Crystal; Space group; Functional; Result
LiCaMnF6; C2/c; r2SCAN+U; "unit cell volume 444.6 Å³; number of formula units Z 4; volume per atom 12.35 Å³"
LaIrRh; Imma; PET-OMat-S (machine-learned potential); "unit cell volume 230.0 Å³; number of formula units Z 4"
Sr2LaRuO6; #148; r2SCAN meta-GGA; unit cell volume (hexagonal axes, Z = 3) 443.4 Å³
Ba2HgWO6; #87; r2SCAN meta-GGA; "unit cell volume 301.2 Å³; number of atoms in the cell 20"